C4H5EuN2O7S (P21/c)
functional: r2SCAN+rVV10
mean Bader basin volume V$_{Bader}$ of Eu: 14.7 Å^3
mean Bader basin volume V$_{Bader}$ of C: 7.9 Å^3
mean Bader basin volume V$_{Bader}$ of O: 16.1 Å^3
mean Bader basin volume V$_{Bader}$ of N: 13.9 Å^3
mean Bader basin volume V$_{Bader}$ of H: 3.5 Å^3
mean Bader basin volume V$_{Bader}$ of S: 3.5 Å^3

tetragonal Co1 Li2 O4 Sr1 (#121)
functional: r2SCAN+U
mean Bader basin volume V$_{Bader}$ of Li: 3.2 Å^3
mean Bader basin volume V$_{Bader}$ of Sr: 16.2 Å^3
mean Bader basin volume V$_{Bader}$ of Co: 8.5 Å^3
mean Bader basin volume V$_{Bader}$ of O: 15.7 Å^3

tetragonal In$_{3}$Pd$_{4}$Ba$_{2}$Sb (#115)
functional: DFT (r2SCAN)
mean Bader basin volume V$_{Bader}$ of Ba: 26.6 Å^3
mean Bader basin volume V$_{Bader}$ of Pd: 24.6 Å^3
mean Bader basin volume V$_{Bader}$ of In: 22.6 Å^3
mean Bader basin volume V$_{Bader}$ of Sb: 27.3 Å^3

orthorhombic HfMgSr$_{2}$S$_{5}$ (#36)
functional: DFT (r2SCAN)
mean Bader basin volume V$_{Bader}$ of Sr: 18.9 Å^3
mean Bader basin volume V$_{Bader}$ of Mg: 6.0 Å^3
mean Bader basin volume V$_{Bader}$ of Hf: 12.6 Å^3
mean Bader basin volume V$_{Bader}$ of S: 31.3 Å^3

rhombohedral U$_{3}$MnRb$_{2}$O$_{11}$ (#167)
functional: r2SCAN+U
mean Bader basin volume V$_{Bader}$ of Rb: 23.8 Å^3
mean Bader basin volume V$_{Bader}$ of Mn: 10.3 Å^3
mean Bader basin volume V$_{Bader}$ of U: 14.0 Å^3
mean Bader basin volume V$_{Bader}$ of O: 14.2 Å^3

K2Os3O5Cl7 (C2/c)
functional: DFT (r2SCAN)
mean Bader basin volume V$_{Bader}$ of K: 21.7 Å^3
mean Bader basin volume V$_{Bader}$ of Os: 11.9 Å^3
mean Bader basin volume V$_{Bader}$ of O: 12.7 Å^3
mean Bader basin volume V$_{Bader}$ of Cl: 29.4 Å^3

EuB3O6 (C2/c)
functional: DFT (r2SCAN)
mean Bader basin volume V$_{Bader}$ of Eu: 14.7 Å^3
mean Bader basin volume V$_{Bader}$ of B: 1.4 Å^3
mean Bader basin volume V$_{Bader}$ of O: 13.6 Å^3

tetragonal magnesium selenide (#136)
functional: r2SCAN+rVV10
mean Bader basin volume V$_{Bader}$ of Mg: 6.8 Å^3
mean Bader basin volume V$_{Bader}$ of Se: 47.4 Å^3

trigonal VGaCsF$_{6}$ (#149)
functional: r2SCAN+U
mean Bader basin volume V$_{Bader}$ of Cs: 36.9 Å^3
mean Bader basin volume V$_{Bader}$ of Ga: 6.5 Å^3
mean Bader basin volume V$_{Bader}$ of V: 11.0 Å^3
mean Bader basin volume V$_{Bader}$ of F: 15.8 Å^3

orthorhombic Sn$_{2}$Ga$_{2}$Zr$_{5}$ (#64)
functional: DFT (r2SCAN)
mean Bader basin volume V$_{Bader}$ of Zr: 17.0 Å^3
mean Bader basin volume V$_{Bader}$ of Ga: 23.2 Å^3
mean Bader basin volume V$_{Bader}$ of Sn: 32.3 Å^3

tetragonal potassium aluminium tetrafluoride (#127)
functional: DFT (r2SCAN)
mean Bader basin volume V$_{Bader}$ of K: 19.5 Å^3
mean Bader basin volume V$_{Bader}$ of Al: 3.0 Å^3
mean Bader basin volume V$_{Bader}$ of F: 13.8 Å^3

rhombohedral Eu$_{2}$PI (#166)
functional: r2SCAN+rVV10
mean Bader basin volume V$_{Bader}$ of Eu: 21.6 Å^3
mean Bader basin volume V$_{Bader}$ of P: 36.0 Å^3
mean Bader basin volume V$_{Bader}$ of I: 44.7 Å^3